DFT results

Within r²SCAN+rVV10, SbSI (Pnma) is found to have an electron density-of-states effective mass of 1.6 mₑ, a NC (300 K) of 5.1e+19 cm⁻³, an energy difference between the first and second conduction bands of 0.00 eV, an effective mass (holes) of 0.91 mₑ, a hole density-of-states effective mass of 2.2 mₑ and an effective valence band density of states (300 K) of 8.2e+19 cm⁻³. Within DFT-r2SCAN, CaLuO(BO3) (Pnma) is found to have an electron density-of-states effective mass of 0.54 mₑ, a NC (300 K) of 1e+19 cm⁻³, an energy difference between the first and second conduction bands of 0.37 eV, an effective mass (holes) of 3.9 mₑ, a hole density-of-states effective mass of 7.7 mₑ and an effective valence band density of states (300 K) of 5.3e+20 cm⁻³. Within r²SCAN+rVV10, Cs2MgGeS4 (Fddd) is found to have an electron density-of-states effective mass of 1.2 mₑ, a NC (300 K) of 3.3e+19 cm⁻³, an energy difference between the first and second conduction bands of 0.01 eV, an effective mass (holes) of 2.4 mₑ, a hole density-of-states effective mass of 2.9 mₑ and an effective valence band density of states (300 K) of 1.3e+20 cm⁻³. Within DFT-r2SCAN, PmTm3S6 (P21/m) is found to have an electron density-of-states effective mass of 0.80 mₑ, a NC (300 K) of 1.8e+19 cm⁻³, an energy difference between the first and second conduction bands of 0.63 eV, an effective mass (holes) of 0.73 mₑ, a hole density-of-states effective mass of 1.0 mₑ and an effective valence band density of states (300 K) of 2.5e+19 cm⁻³. Within r²SCAN+rVV10, K2PuSe3 (C2/m) is found to have an electron density-of-states effective mass of 7.5 mₑ, a NC (300 K) of 5.1e+20 cm⁻³, a gap to the next-higher conduction band in the same spin channel of 0.02 eV, an effective mass (holes) of 5.7 mₑ, a hole density-of-states effective mass of 6.8 mₑ and an effective valence band density of states (300 K) of 4.4e+20 cm⁻³. NaCo2As3O10 (P-1) was studied in r²SCAN+U, where its electron density-of-states effective mass equals 0.43 mₑ, its NC (300 K) equals 7.1e+18 cm⁻³, its gap to the next-higher conduction band in the same spin channel equals 0.80 eV, its effective mass (holes) equals 38 mₑ, its hole density-of-states effective mass equals 11 mₑ and its effective valence band density of states (300 K) equals 9.3e+20 cm⁻³. C26H24Br2CoN4O8 (P-1) was studied in r²SCAN+rVV10, where its electron density-of-states effective mass equals 6.2 mₑ, its NC (300 K) equals 3.9e+20 cm⁻³, its gap to the next-higher conduction band in the same spin channel equals 0.00 eV, its ΔE from CBM to opposite-spin CBM equals 0.01 eV, its hole density-of-states effective mass equals 12 mₑ and its effective valence band density of states (300 K) equals 1e+21 cm⁻³. Ca2TmBiO6 (R3) was studied in DFT-r2SCAN, where its electron density-of-states effective mass equals 0.63 mₑ, its NC (300 K) equals 1.3e+19 cm⁻³, its energy difference between the first and second conduction bands equals 3.72 eV, its effective mass (holes) equals 5.9 mₑ, its hole density-of-states effective mass equals 12 mₑ and its effective valence band density of states (300 K) equals 9.9e+20 cm⁻³. GaAl3As4 (P-43m) was studied in DFT-r2SCAN, where its electron density-of-states effective mass equals 0.16 mₑ, its NC (300 K) equals 1.6e+18 cm⁻³, its energy difference between the first and second conduction bands equals 1.00 eV, its effective mass (holes) equals 0.47 mₑ, its hole density-of-states effective mass equals 1.9 mₑ and its effective valence band density of states (300 K) equals 6.3e+19 cm⁻³. Within DFT-r2SCAN, ZnGeP2 (P-4m2) is found to have an electron density-of-states effective mass of 0.30 mₑ, a NC (300 K) of 4.1e+18 cm⁻³, an energy difference between the first and second conduction bands of 2.29 eV, an effective mass (holes) of 0.34 mₑ, a hole density-of-states effective mass of 0.88 mₑ and an effective valence band density of states (300 K) of 2.1e+19 cm⁻³. In experiments on ZnGeP2 (I-42d), the hole mass is 0.5 m_e (260 to 430 K, transport). Within r²SCAN+U, Rb2MnU3O12 (R-3m) is found to have an electron density-of-states effective mass of 6.3 mₑ, a NC (300 K) of 4e+20 cm⁻³, a gap to the next-higher conduction band in the same spin channel of 0.02 eV, an effective mass (holes) of 3.3 mₑ, a hole density-of-states effective mass of 7.5 mₑ and an effective valence band density of states (300 K) of 5.2e+20 cm⁻³. Sr2UN3 (Fddd) was studied in DFT-r2SCAN, where its electron density-of-states effective mass equals 1.2 mₑ, its NC (300 K) equals 3.3e+19 cm⁻³, its gap to the next-higher conduction band in the same spin channel equals 0.00 eV, its hole density-of-states effective mass equals 31 mₑ, its effective valence band density of states (300 K) equals 4.4e+21 cm⁻³ and its ΔE to next VB (same spin) equals 0.00 eV. Within r²SCAN+rVV10, Rb2CoCrSe4 (Fddd) is found to have an electron density-of-states effective mass of 4.6 mₑ, a NC (300 K) of 2.5e+20 cm⁻³, a gap to the next-higher conduction band in the same spin channel of 0.05 eV, an effective mass (holes) of 3.0 mₑ, a hole density-of-states effective mass of 6.8 mₑ and an effective valence band density of states (300 K) of 4.4e+20 cm⁻³. Within r²SCAN+rVV10, CsTlGeOSe2 (C2/m) is found to have an electron density-of-states effective mass of 1.7 mₑ, a NC (300 K) of 5.4e+19 cm⁻³, an energy difference between the first and second conduction bands of 0.57 eV, an effective mass (holes) of 0.93 mₑ, a hole density-of-states effective mass of 4.8 mₑ and an effective valence band density of states (300 K) of 2.6e+20 cm⁻³. Within r²SCAN+rVV10, C17H14O6 (P-1) is found to have an electron density-of-states effective mass of 7.8 mₑ, a NC (300 K) of 5.4e+20 cm⁻³, an energy difference between the first and second conduction bands of 0.25 eV, an effective mass (holes) of 14 mₑ, a hole density-of-states effective mass of 9.5 mₑ and an effective valence band density of states (300 K) of 7.4e+20 cm⁻³. C28H40O2 (P-1) was studied in r²SCAN+rVV10, where its electron density-of-states effective mass equals 8.2 mₑ, its NC (300 K) equals 5.9e+20 cm⁻³, its energy difference between the first and second conduction bands equals 2.49 eV, its effective mass (holes) equals 16 mₑ, its hole density-of-states effective mass equals 12 mₑ and its effective valence band density of states (300 K) equals 1.1e+21 cm⁻³.